Formula	Symmetry	Case	Theory	Result
NaMgPSO3·9H2O	P21	-	r2SCAN+rVV10	mean Bader charge (Na) 0.90 e; mean Bader charge (Mg) 1.78 e; mean Bader charge (H) 0.63 e; mean Bader charge (P) 3.42 e; mean Bader charge (O) -1.36 e; mean Bader charge (S) -1.06 e
KLiUS3	Cmcm	-	r²SCAN	quadrupole coupling size (Li) 0.046 MHz; highest NQR line (Li) 0.026 MHz
calcium thiosilicate (Ca2SiS4)	Pnma	S on the Si site	DD-RSH-CAM	transition level above valence band (-1/-2) 3.07 eV; transition level below conduction band (-1/-2) 2.21 eV; transition level above valence band (-2/-4) 4.15 eV; transition level below conduction band (-2/-4) 1.13 eV
MnHfTiO6	P42nm	-	r2SCAN+U	formation energy -2.95 eV/atom